DFT results

Formula & Space group & Functional & Conduction-band effective mass [m_e] \\
\hline
tetragonal Li$_{2}$CN$_{2}$ & I4/mmm, No. 139 & AM05 & 0.93 \\